First-principles data

At the G₀W₀@r2SCAN level, alpha-NaAlO₂ (R3̄m, no. 166) shows a calculated E_g^dir (G0W0+SOC) of 8.52 eV and a calculated offset of the smallest direct gap above the band gap in G0W0 with SOC of 0.00 eV.